Simulation summary

Within r2SCAN meta-GGA, Ca2ScPd5Zn2 [P4/mbm] is found to have a colour CIELAB (L*) of 79, a colour CIELAB (a*) of -3, a colour CIELAB (b*) of 6 and a colour CIELAB (C*) of 6.
W3NbS2Se4Te2 [P3m1] was studied in DFT-LDA, where its calculated band gap equals 0.00 eV.
A Ge substitutional on Al in α-aluminium oxide was studied in HSE06 hybrid DFT (remark: some electrons of Ge_Al(-3) may be the host's own), where its metastable transition level above valence band (-2/-3) equals 7.78 eV and its metastable transition level below conduction band (-2/-3) equals 0.33 eV.
Within r2SCAN meta-GGA, the (11-20) surface of SrPt2Si [P6222] (7.2 Å film) is found to have a surface energy of 1.42 J/m2.
V2Pd6Zn [Fmmm] was studied in r2SCAN meta-GGA, where its mean Bader charge (V) equals 1.28 e, its mean Bader charge (Pd) equals -0.51 e and its mean Bader charge (Zn) equals 0.47 e.
Li on Mg's site in MgPdPt2O6 [Cmmm] was studied in HSE06 hybrid DFT, where its transition level above valence band (0/-1) equals 0.12 eV and its transition level below conduction band (0/-1) equals 2.05 eV.
ordered Mg0.5Hg0.5Se [I-42d] was studied in r2SCAN+rVV10 and r2SCAN, where its elastic constant (C11) equals 61.6 GPa, its elastic constant (C12) equals 46.1 GPa, its elastic constant (C13) equals 46.5 GPa, its elastic constant (C33) equals 64.4 GPa, its elastic constant (C44) equals 21.8 GPa and its elastic constant (C66) equals 21.8 GPa.
CaMn2As2 [P-3m1] (+2% (0001) biaxial strain) was studied in DFT (PBEsol) (remark: not the ground state), where its lowest optical phonon at the zone centre (negative if imaginary) equals 96.07 cm⁻¹.